DFT results

CsRbK2CdAs2 (R3m) by r2SCAN → unit cell volume (hexagonal axes, 21 atoms) 891.5 Å³, volume per atom 42.45 Å³
Al1 Mn2 Si2 (P-3m1) by HSE06 (remark: not the ground state) → cell volume (Z = 1) 71.87 Å³, volume per atom 14.37 Å³
Sn1 Zr2 (I4/mcm) by PBEsol → unit cell volume (Z = 4) 266.8 Å³, volume per atom 22.24 Å³
Al5 Ni4 Ta1 (P4/mmm) by r2SCAN → volume of the unit cell (10 atoms) 126.7 Å³
Hf4 Pd1 Sb1 Ti2 (Pm) by HISS → unit cell volume (8 atoms) 155.7 Å³
Ga1 K1 Sn1 (P63/mmc) by WC → unit cell volume (Z = 2) 197.4 Å³
Hf1 N1 Ta2 (P4/nmm) by r2SCAN → unit-cell volume (8 atoms) 120.8 Å³
Nb2 W1 Zn1 (P4/mmm) by N12 → volume of the conventional unit cell 65.18 Å³, number of formula units Z 1, volume per atom 16.29 Å³
orthorhombic YFeO3 (Pnma) by r²SCAN+U → unit cell volume (Z = 4) 225.8 Å³
ordered Zr0.75Ti0.25O2 (Pmm2) by r2SCAN → volume of the unit cell (12 atoms) 132.1 Å³
Ca4RhCu3 (Pmm2) by r2SCAN → volume of the conventional unit cell (Z = 1) 185.8 Å³, volume per atom 23.22 Å³
CsCl-type LuPd by PET-OMATPES (a learned potential that was trained on r²SCAN), at its own relaxed structure and not DFT's → volume of the conventional unit cell 39.56 Å³, number of atoms in the cell 2, volume per atom 19.78 Å³
HfZrTa4Al2C8 (P1) by N12 → volume of the unit cell (16 atoms) 172.0 Å³
As1 In6 P3 Sb2 (P3m1) by HSE06 → cell volume (12 atoms) 349.4 Å³, volume per atom 29.12 Å³
As2 K1 Pb2 Rb1 (P3m1) by r²SCAN+SOC → unit cell volume 205.6 Å³, number of formula units Z 1, volume per atom 34.27 Å³
Ca1 Fe2 O8 Sb3 (Ama2) by PBE+U → unit cell volume (Z = 4) 913.9 Å³, volume per atom 16.32 Å³